First-principles data

compound  symmetry  method  E_coh (DMC) [eV/atom]
Mg2C3  No. 58  diffusion Monte Carlo on cohesion (with LDA's fixed nodes)  5.05
BaSiN2  Cmce  diffusion Monte Carlo on cohesion (with LDA's fixed nodes)  5.46
Li3P11  No. 146  diffusion Monte Carlo on cohesion (with LDA's fixed nodes)  3.15